Computed values

| Compound | Space group | Functional | Result |
|---|---|---|---|
| NaSr2Mn2As3 (sodium strontium manganese arsenide) | Cmcm, #63 | r2SCAN | unit cell volume 779.5 Å³; number of atoms in the cell 32 |
| CuAlSiSe4 | P222, #16 | HSE06+D3 | unit cell volume 152.1 Å³; number of atoms in the cell 7 |
| Ca6PtSb2 (calcium platinum antimonide) | P-62m, #189 | r2SCAN+rVV10 | unit cell volume (9 atoms) 262.7 Å³; volume per atom 29.19 Å³ |
| Au-Sn compound Au8Sn3 | C2/m, #12 | HSE06 | unit cell volume 430.0 Å³; number of formula units Z 2; volume per atom 19.54 Å³ |
| Ta-Nb-W-Mo compound Ta2NbWMo2 | Cmmm, #65 | MACE-MPA-0 (machine-learned potential) | unit cell volume 203.7 Å³; number of formula units Z 2 |
| ordered Mg0.2Cd0.8Se | Cm, #8 | PBE | unit cell volume (20 atoms) 584.5 Å³ |
| NbZrRuC | P-6m2 | PET-MAD-S 1.6 (machine-learned potential) | unit cell volume (Z = 2) 117.5 Å³; volume per atom 14.69 Å³ |
| tetragonal SrTiO3 | I4/mcm | PET-OMat-S (machine-learned potential) | unit cell volume (20 atoms) 244.7 Å³ |
| HfIr2NiSi4 (hafnium iridium nickel silicide) | Pm, #6 | PBE | unit cell volume 118.1 Å³; number of atoms in the cell 8 |
| BeCrCm3S7 | P63 | r2SCAN | unit cell volume 498.5 Å³; number of atoms in the cell 24; volume per atom 20.77 Å³ |
| NbW3S8 (niobium tungsten sulfide) | P-6m2, #187 | GFN1-xTB (tight binding) | unit cell volume 203.2 Å³; number of formula units Z 1 |
| Ag2In2GeO6 | C2/m, #12 | B3LYP | unit cell volume (Z = 2) 335.2 Å³; volume per atom 15.24 Å³ |
| rosiaite-type strontium metaantimonate | - | PBEsol | unit cell volume 130.6 Å³; number of formula units Z 1 |
| Cs2SeCl4Br2 | I4/mmm, #139 | MS2 | unit cell volume (Z = 2) 587.6 Å³ |
| Y-Ga-Al compound Y3Ga3Al | C2/m, #12 | r2SCAN | unit cell volume (Z = 4) 625.8 Å³; volume per atom 22.35 Å³ |
| MoSi2-type FeAl2 | - | LDA | unit cell volume 72.96 Å³; number of atoms in the cell 6 |
| MgMn2Si4O12 | C2, #5 | r2SCAN+U | unit cell volume 413.4 Å³; number of formula units Z 2 |
| MgCdS2 | R32 | HSE06 | unit cell volume (hexagonal axes) 1067 Å³; number of formula units Z 9 |
| Nb-Zn-Al compound Nb2Zn5Al | P4/mmm, #123 | r2SCAN | unit cell volume 119.5 Å³; number of formula units Z 1; volume per atom 14.94 Å³ |
| low cristobalite (silica) | - | PBEsol | unit cell volume (12 atoms) 177.6 Å³; volume per atom 14.80 Å³ |
| YBrClI | P-1, #2 | PBEsol | unit cell volume 485.6 Å³; number of formula units Z 4; volume per atom 30.35 Å³ |
| Rb3PtO2 | P42/mnm | MACE-MPA-0 (machine-learned potential) | unit cell volume 310.3 Å³; number of formula units Z 2 |
| ScCoGeH2 | P-6m2, #187 | r2SCAN+rVV10 | unit cell volume (15 atoms) 156.2 Å³ |
| Zr2Ti2C3 (zirconium titanium carbide) | R-3m, #166 | r2SCAN | unit cell volume (hexagonal axes) 280.1 Å³; number of formula units Z 3 |